Computed values

| Crystal | Symmetry | System | Theory | Remark | Result |
|---|---|---|---|---|---|
| RuNiGe4 | I4/mcm | Ga substituting for Ge, 12.5% Ga | r2SCAN | - | DOS within ~0.4 eV of E_F 0.391 states/eV per atom |
| InTaO3 | C2/m | - | r2SCAN with spin–orbit coupling | - | valence-band spin splitting 0.00 meV; valence-band linear Rashba/Dresselhaus spin-splitting coefficient 0.00 eV Å; spin-orbit-induced spin splitting in the conduction band 0.00 meV; spin-splitting coefficient α_CB 0.00 eV Å |
| ClHMnO | Cmc21 | - | SevenNet-l3i5 (machine-learned potential) | - | volume 15 A^3/atom |
| cubic diamond (C) | - | Be_C–N_C | HSE06 | - | magnetic moment (q = +1) 2 μ_B; magnetic moment (q = 0) 1 μ_B; magnetic moment (q = -1) 0 μ_B |
| Mo2PtRh6 | C2/m | - | r2SCAN | - | bare Drude plasma energy 4.02 eV; lowest principal unscreened plasma frequency 3.76 eV; lowest plasmon excitation energy 9.58 eV; negative of the ratio of the real to the imaginary part of the permittivity at 633 nm 0.26; solar absorptance at zero transmittance 26 %; luminous transmittance T_lum for a 10 nm thin film 7 % |
| As2MgMnO7 | P21/c | - | r2SCAN+U | - | E_hull 0.0 meV atom⁻¹; ρ 4.21 g/cm³ |
| Al2BiFeO6 | R3 | V_Al^{0} center (site 2 of 2), 40-atom cell | PBEsol+DMFT | not the ground state | largest long-lived d-shell local moment in the paramagnetic state 4.706 μ_B; maximum short-time (τ = 0) d-shell moment 4.733 μ_B |
| MnRu5Si4 | P4/mmm | - | HSE06 | not the ground state | total magnetic moment per atom 0.4 Bohr magnetons per atom |
| F7SmZr | P21/c | at 300 K | r2SCAN | - | lattice thermal conductivity (k_L) 1.7 W m⁻¹ K⁻¹; κ_lat without phonon-isotope scattering 1.7 W m⁻¹ K⁻¹; lattice thermal conductivity κ_L for 100 nm grains 1.5 W m⁻¹ K⁻¹; lattice thermal diffusivity (D_lat) 0.78 mm²/s; isochoric heat capacity per unit volume 2.24 MJ/(m³ K); anharmonic linewidth/frequency (heat-capacity-weighted, %) 4.3 |
| Al3CuSc6 | P21/m | - | r2SCAN | - | average Bader charge of Sc 1.24 e; average Bader charge of Cu -2.20 e; average Bader charge of Al -1.74 e |
| Mo4NbV | P4/mmm | - | r2SCAN | - | Im ε_inter at ħω = 0.5 eV 54; Im ε_inter at ħω = 0.75 eV 48; Im ε_inter at ħω = 1 eV 42; Im ε_inter at ħω = 1.25 eV 40; Im ε_inter at ħω = 1.5 eV 32; Im ε_inter at ħω = 2 eV 26 |
| SmTbGeCl2 | P3m1 | - | r2SCAN+rVV10 | - | m_e* (∥ ab) 0.21 mₑ; effective electron mass in the c direction 0.88 mₑ |